First-principles data

| Formula | Symmetry | Functional | Correction by AFQMC to the cohesive energy [eV per atom] |
|---|---|---|---|
| CaBeC | Pnma | AFQMC on cohesion (against r2SCAN) | -0.25 |